Simulation summary

compound  space group  theory  unit cell volume (20 atoms) [Å³]  volume per atom [Å³]
PtBa6Sb2N  P2_1/c, no. 14  r2SCAN+rVV10  736.0  36.80